CoNbTe2 (space group P21/c, no. 14); r2SCAN; energy of formation: -0.38 eV per atom
FeRuIr3 (space group C2/m, no. 12); r2SCAN; field gradient Vzz (Fe): -1.55 ×10²¹ V/m²; field gradient's asymmetry (Fe): 0.81; field gradient Vzz (Ru): 0.95 ×10²¹ V/m²; quadrupole coupling size (Ru): 10.6 MHz; highest NQR line (Ru): 3.17 MHz